First-principles data

According to DFT-PBEsol, iron monosilicide (FeSi) (Pm-3m, No. 221) has a mean linear thermal expansion coefficient at 300 K of 8.935 10⁻⁶/K, a mean Grüneisen parameter at 300 K of 2.039, a heat capacity at constant pressure at 300 K of 42.88 J/(mol K) and an entropy at 298.15 K of 38.64 J/(mol K). In experiments on FeSi (P213), the linear thermal expansion coefficient is 13 10⁻⁶/K (298 K), the heat capacity is 11.4 cal/(mol K) (298 K) and the standard entropy is 11 cal/(mol K) (298 K).
At the r2SCAN+rVV10 level, glassy Ge35Te26Se21Ga18 (remark: a learned potential made the glass) shows a vibrational entropy at 300 K of 4.94 k_B per atom and a zero-point energy of 25.1 meV/atom.